## C2H18CdN2O12S2 (P-1)
r2SCAN+rVV10 results
volume of the conventional unit cell (Z = 1): 324.5 Å³
volume per atom: 8.770 Å³

## BaWC2 (Pnma, no. 62)
r²SCAN results
unit cell volume (Z = 4): 316.3 Å³